r2SCAN with HSE06 band edges predicts that C_O in Au2 Ca1 O4 (I41/a) has a zero phonon line (hole capture at charge -1) of 2.62 eV, a relaxation energy (hole capture at charge -1) of 0.38 eV, a mean phonon energy (hole capture at charge -1) of 43 meV, a lower bound on the Huang Rhys factor (hole capture at charge -1) of 9.0 and an emission peak if radiative (hole capture at charge -1) of 2.23 eV.

r2SCAN+U predicts that Ba1 Co1 F6 Zn1 (C2/c) has a formation energy of -3.05 eV per atom.

r2SCAN+SOC gives Ag4 Ca1 Mg1 Se8 (I-4) a formation energy of -0.46 eV per atom.

r2SCAN+rVV10 with HSE06 band edges gives a film of rhombohedral SmSI(0001) on rhombohedral Al2O3(01-12), fit 2 (remark: 4f levels left out) a valence offset (film less substrate) of 1.52 eV and a conduction offset (film less substrate) of -3.50 eV.